compound	symmetry	method	result
ScTiAl4	#216	r2SCAN	formation energy relative to the convex hull 53 meV/atom; cohesive energy 4.29 eV/atom; total DOS at the Fermi energy 0.42 per eV per atom; bare Sommerfeld coefficient 5.88 mJ/(mol K²); ρ 3.27 g/cc
Y2MgAg2	#127	r2SCAN	formation energy relative to the convex hull 15 meV/atom; cohesive energy 3.42 eV/atom; total DOS at the Fermi energy 1.08 per eV per atom; bare Sommerfeld coefficient 12.75 mJ/(mol K²); ρ 5.70 g/cc
U2Re2C3	#12	r2SCAN	formation energy relative to the convex hull 109 meV/atom; cohesive energy 7.16 eV/atom; total DOS at the Fermi energy 0.49 per eV per atom; bare Sommerfeld coefficient 7.98 mJ/(mol K²); ρ 15.06 g/cc; SOC-corrected formation energy -0.200 eV/atom
AuTe2F	#8	r²SCAN+rVV10	formation energy relative to the convex hull 85 meV/atom; cohesive energy 3.10 eV/atom; total DOS at the Fermi energy 0.03 per eV per atom; bare Sommerfeld coefficient 0.32 mJ/(mol K²); ρ 8.00 g/cc; SOC-corrected formation energy -0.671 eV/atom